First-principles data

At the r²SCAN+rVV10 shifted to the HSE06 gap level, C15H9ClO [P21] shows a refractive index extrapolated to infinite wavelength of 1.96, an electronic part of the relative permittivity (εel) of 3.84, an index of refraction n for 589 nm light of 2.10, a birefringence Δn at long wavelengths of 0.581, a Δn(589 nm) of 0.767 and an E_onset (direct absorption, α = 1/μm) of 2.47 eV.